Computed values

* 211 MAX phase Nb2AlC: phonons alone in r2SCAN, at 300 K electron MFP at 300 K (r²SCAN, incl. SOC correction if any) 8.8 nm, phonon-limited electrical resistivity at 300 K (r2SCAN, including any spin-orbit correction) 16.22 uOhm cm
* Lu5Pb3 (P63/mcm): the Boltzmann equation for a metal (on r2SCAN's electron-phonon coupling, with PBEsol's spin-orbit correction) electron MFP at 300 K (r²SCAN, incl. SOC correction if any) 5.2 nm, phonon-limited electrical resistivity at 300 K (r2SCAN, including any spin-orbit correction) 99.38 uOhm cm, line resistivity at 8 nm linewidth and 300 K (square cross-section, r2SCAN with any spin-orbit coupling correction) 104.3 uOhm cm, Drude scattering time τ at 300 K 17.2 fs, resistivity anisotropy ρ_max/ρ_min (r2SCAN, with any spin-orbit correction) 1.57, minimum over directions of the phonon-limited resistivity ρ at 300 K (r2SCAN, with SOC correction if any) 75.44 uOhm cm